When trigonal MgCoF6 (space group P-31c, No. 163) is calculated with r2SCAN+U, the volume per atom is 10.9 A^3/atom.
We ran r2SCAN+rVV10 on WTeS/MoS2 bilayer and found that its Eb is 17.79 meV/Å², its van der Waals gap is 3.377 angstrom and its dipole-induced potential step at the interface is -0.002 eV.
When rhombohedral ordered Hg0.5Cd0.5Br (space group R-3m, No. 166) is calculated with r2SCAN+rVV10, the nearest-neighbour bond length d(Cd–Br) is 2.77 angstrom and the nearest-neighbour bond length d(Hg–Br) is 3.78 angstrom.
We ran HSE06 on tetragonal SmNiRuGe2 (space group I-4m2, No. 119) (under an applied pressure of 3 GPa) and found that its calculated E_gap is 0.00 eV.